According to r2SCAN+rVV10, CsRbGeOS2 (C2/m) has a volume per atom of 29.2 Å^3/atom. At the r²SCAN level, V3Al (#123) shows a Drude plasma energy ħΩ_p of 2.54 eV, a r.m.s. Fermi speed of 2.89 ×10⁵ m/s, an interconnect figure of merit ρλ of 23.7 ×10⁻¹⁶ Ω m², a lowest plasma frequency ωp of 2.32 eV, a maximum plasma frequency of 2.94 eV and a ρλ product along the best axis of 16.6 ×10⁻¹⁶ Ω m². According to r2SCAN+SOC, GeVF5 (#15) has a magnetic polarization J (spin only) of 0.24 T. According to r²SCAN, La2Rh3ZnAs4 (P-4m2) has a lightness (L*) of 71, a color coordinate a* of -2, a yellowness (b*) of 1 and a CIELAB chroma C* of 2. At the LDA level, NpSi3 (#123) shows a C33 of 267.7 GPa, a C44 of 127.6 GPa, a maximum site-projected spin moment of 1.799 Bohr magnetons, a Poisson's ratio (Hill) of 0.176, a longitudinal acoustic velocity (polycrystalline average) of 5.555 km/s and an isotropic aggregate VS of 3.485 km/s. According to r²SCAN, GdIn (#123) has a reflection dip wavelength λ_dip of 730 nm and a R at the reflectance dip of 48 %. At the r²SCAN level, SrPb5S6 (#12) (external pressure of 1.5 GPa) shows a softest optical mode frequency at q = 0 (negative if unstable) of 49.14 cm-1. At the r2SCAN with HSE06 band edges level, Sr vacancy in Sr14Nb6O29 (P1) (site 1a at 0.62 0.88 0.24, in the growth that favours it most) (remark: The perfect crystal gains by a distortion that a defect or a carrier set off in another calculation, so it is probably unstable at 0 K, and these numbers are for the undistorted form) shows a formation energy with the Fermi level at midgap of -1.23 eV. According to r²SCAN, WCrAl2 (#99) has an electric field gradient Vzz at W of 10.6 ×10²¹ V/m², a ηQ(W) of 0.00, an electric field gradient Vzz at Cr of -0.32 ×10²¹ V/m², a ηQ(Cr) of 0.00, an unsigned quadrupole coupling constant (QCC) of Cr of 1.15 MHz and a maximum chromium nuclear quadrupole resonance (NQR) frequency of 0.577 MHz. At the r²SCAN level, Zr2AgIn2 (#12) shows a heat of formation of -0.23 eV per atom. At the r²SCAN level, PbTiWO6 (P-31c) shows a computed energy gap of 2.04 eV. At the r2SCAN with HSE06 band edges level, a N-on-O substitution (N_O) in SrGeTeO6 (#149) shows a zero-phonon line for hole capture in charge state -1 of 3.14 eV, a Franck–Condon relaxation energy on hole trapping by the -1 charge state of 1.21 eV, an average phonon energy ⟨ħω⟩ for hole trapping at a defect of charge -1 of 60 meV, a lower bound on the electron–phonon coupling strength (Huang–Rhys S) for hole capture at defect charge -1 of 20.2, a classical energy barrier for hole capture by multiphonon emission at charge -1 of 0.77 eV and an emission peak energy for radiative hole capture in charge state -1 of 1.93 eV.